Simulation summary

ScHOSe (Cmc21) / MACE-MPA-0+D3(BJ) (machine-learned potential) / cell volume (16 atoms) 261.9 Å³
SrCaCu2P2 (P-3m1) / r2SCAN / cell volume 116.8 Å³ / number of formula units Z 1
Li3LaSb2 (P-3m1, no. 164) / LAK / cell volume (6 atoms) 144.4 Å³
RhNi3Se8 (P-3m1) / r2SCAN+rVV10 / cell volume (12 atoms) 221.5 Å³
Ag3BiS2Te2 (C2, no. 5) / PBEsol / cell volume (16 atoms) 448.0 Å³
SrHf18C4N17 (C2/m, no. 12) / r2SCAN / cell volume 1053 Å³ / number of formula units Z 2 / volume per atom 13.16 Å³
cervantite (antimony tetroxide) / PBEsol / cell volume (24 atoms) 312.9 Å³
Ni5As (C2/m, no. 12) / r2SCAN / cell volume (12 atoms) 131.4 Å³